{"formula": "Nb13W3", "sg": "Amm2", "xc": "r2SCAN meta-GGA", "bulk modulus B [GPa]": 194}
{"formula": "Co4PtAl3", "sg": "No. 99", "xc": "WC", "total magnetic moment per atom [μ_B/atom]": 0.6}
{"formula": "Fe13Co3", "sg": "No. 123", "xc": "r2SCAN meta-GGA", "shear modulus μ [GPa]": 90, "elastic modulus [GPa]": 233}
{"formula": "CuMnFe4O8", "sg": "No. 216", "xc": "HSE06 hybrid DFT", "magnitude of the largest Fe magnetic moment within atomic spheres [μ_B]": 4.04, "magnitude of the largest Mn magnetic moment within atomic spheres [μ_B]": 3.95, "magnitude of the largest Cu magnetic moment within atomic spheres [μ_B]": 0.75, "magnitude of the largest O magnetic moment within atomic spheres [μ_B]": 0.27}